Simulation summary

| Crystal | Space group | Theory | Result |
|---|---|---|---|
| Ti2HfGeO8 | P2/m, No. 10 | MACE-MPA-0+D3(BJ) (machine-learned potential) | unit cell volume (12 atoms) 129.1 Å³; volume per atom 10.76 Å³ |
| ZrHf2GeSe8 | R3m, No. 160 | DFT-PBE | conventional cell volume (hexagonal axes) 828.9 Å³; number of formula units Z 3; volume per atom 23.02 Å³ |
| Yb3MnCo4Ni | Imma | DFT-r2SCAN | volume of the conventional unit cell (Z = 4) 555.1 Å³ |
| ZnAlGaSe4 | I-4 | PET-MAD-S 1.6 (machine-learned potential) | unit cell volume 339.3 Å³; number of formula units Z 2; volume per atom 24.23 Å³ |
| MoCu3S4 | P-43m | DFT-r2SCAN | unit cell volume (Z = 1) 162.0 Å³ |
| LaNiSnH2 | P63/mmc | DFT-PBE | cell volume V 149.3 Å³; number of atoms in the cell 10 |
| Rh2CoZrTi2 | I4mm, No. 107 | MACE-MPA-0 (machine-learned potential) | volume of the conventional unit cell 370.8 Å³; number of atoms in the cell 24; volume per atom 15.45 Å³ |
| LiSn2O6H3 | Cm, No. 8 | r2SCAN+rVV10 | volume of the unit cell (Z = 2) 240.2 Å³ |
| OsTaLiSi | F-43m, No. 216 | PET-OMat-S (machine-learned potential) | unit-cell volume (Z = 4) 224.3 Å³; volume per atom 14.02 Å³ |
| TiCdAg2S2Te2 | Fmm2, No. 42 | DFT-HSE06 | cell volume V (Z = 4) 887.7 Å³ |
| Cs2SnI6 (cesium tin(IV) iodide) | Fm-3m, No. 225 | revPBE | volume of the unit cell 2009 Å³; number of atoms in the cell 36 |
| HgCdSe2 | Pmc21 | DFT-HSE06 | unit cell volume 234.1 Å³; number of formula units Z 2 |
| NiSrBO4 | Ccc2, No. 37 | PBE+U | volume of the unit cell 846.2 Å³; number of atoms in the cell 56; volume per atom 15.11 Å³ |
| VF3 | Pm-3m | r2SCAN+rVV10 | cell volume V 56.50 Å³; number of formula units Z 1 |
| HfO2 | P-3m1 | DFT-r2SCAN | unit cell volume (Z = 1) 43.68 Å³; volume per atom 14.56 Å³ |
| InAlBaPo4 | I222, No. 23 | BEEF-vdW | cell volume V 580.0 Å³; number of formula units Z 2 |